Simulation summary

crystal & space group & case & method & remark & result \\
\hline
AuInP2 & C2/m & - & DFT (r2SCAN) & - & plasma frequency 4.84 eV; rms Fermi velocity 9.80 ×10⁵ m/s; resistivity times mean free path 21.4 ×10⁻¹⁶ Ω m²; lowest plasma frequency 4.37 eV; highest plasma frequency 5.36 eV; resistivity times mean free path along best axis 18.2 ×10⁻¹⁶ Ω m² \\
In5S5Cl & P21/m & - & DFT (r2SCAN) & - & mean electron mass 0.56 m_e \\
La2NiGe2 & C2/m & - & DFT (r2SCAN) & - & electrons per atom (filled shells, La 5d) 2.2; band centre from the Fermi level (filled shells, La 5d) -2.10 eV; electrons per atom (filled shells, La 4f) 0.2; band centre from the Fermi level (filled shells, La 4f) -1.47 eV; electrons per atom (filled shells, Ni 3d) 8.8; band centre from the Fermi level (filled shells, Ni 3d) -1.81 eV \\
wurtzite AlN & P63mc & As on Al's site & r2SCAN with HSE06 band edges & - & emission width at 300 K (hole capture at charge 0) 0.70 eV \\
SrZrSi$_{2}$O$_{7}$ & C2 & - & DFT (r2SCAN) & - & shear modulus 64.2 GPa; Young's modulus 167 GPa; Poisson ratio 0.30; density 4.06 g/cm³; hydrostatic bulk modulus 136 GPa; universal anisotropy index 1.3 \\
MnAlO$_{3}$ & P$\bar{1}$ & - & r2SCAN+U & - & elastic constant (C45) 3.5 GPa; elastic constant (C46) 12.8 GPa; elastic constant (C56) -5.8 GPa \\
ReCl$_{3}$ & R$\bar{3}$m & - & BEEF-vdW & - & calculated band gap 1.0 eV \\
Ru$_{2}$Co$_{2}$Ni & I4mm & - & PBEsol+DMFT & - & largest lasting moment of a d shell in the paramagnet 0.457 μB; largest instantaneous moment of a d shell 1.573 μB; mass enhancement of the quasiparticles 1.597 \\
UWO$_{4}$F$_{4}$ & - & 2D slab & hybrid DFT (HSE06) & - & calculated band gap 2.0 eV \\
layered perovskite Rb$_{2}$MgF$_{4}$ & - & positive charge carriers (holes) & HSE06 with spin–orbit coupling & The holes are so heavy that they may hop rather than move in bands, which the calculation assumes & highest power factor over relaxation time (300 K) 17 ×10¹⁰ W/(m K² s); highest power factor over relaxation time (600 K) 21 ×10¹⁰ W/(m K² s); highest power factor over relaxation time (900 K) 25 ×10¹⁰ W/(m K² s) \\
Bi3SbTe6 & R-3m & Br on Te's site, site 3a at 0 0 0 & DD-RSH-CAM & further charges may be stable & transition level above valence band (+1/0) 0.55 eV; transition level below conduction band (+1/0) 0.00 eV \\
BaMgIn$_{2}$Ga$_{2}$ & P$\bar{3}$m1 & - & DFT (r2SCAN) & elastically unstable & density 5.62 g/cm³ \\
ZnZr$_{2}$Se$_{4}$ & Fd$\bar{3}$m & - & DFT (r2SCAN) & - & interband ε2 (0.5 eV) 25; interband ε2 (0.75 eV) 12; interband ε2 (1 eV) 5.8; interband ε2 (1.25 eV) 2.1; interband ε2 (1.5 eV) 1.1; interband ε2 (2 eV) 0.45 \\
VCrPt$_{4}$ & Pmmm & - & DFT (PBEsol) & - & density of states within about 0.4 eV of the Fermi level 0.813 states/eV per atom; spin polarisation near the Fermi level 9.70 %; largest spin moment on one atom 0.878 μB \\
Ba2FeSnO6 & Fm-3m & - & hybrid DFT (HSE06) & - & calculated gap of one spin 3.06 eV \\
CsTl$_{2}$MnBr$_{8}$ & P2/m & - & hybrid DFT (HSE06) & - & calculated band gap 0.0 eV \\
Cs2Pb2I2Cl3Br & Amm2 & +3.6% shear strain between [100] and [001] & SG4 & - & energy relative to the unstrained cell 0.626 meV/atom; shear stress 0.152 GPa \\
Ba3Sc(CO3)F7 & Cmcm & - & DFT (r2SCAN) & - & bulk over shear modulus 2.83; longitudinal sound speed 4.47 km/s; transverse sound speed 2.19 km/s; mean sound speed 2.46 km/s; Debye temperature 295 K; minimum lattice thermal conductivity 0.80 W/(m K) \\
MnAs & P6$_{3}$/mmc & double counting: fixed, kelvin: 600 & r2SCAN+DMFT at 600 K with a fixed double counting & - & magnetic ions' share of the states at the poorer edge of the gap by DMFT, taken as 0 if there is no gap or a wide band sets it 0.00 % \\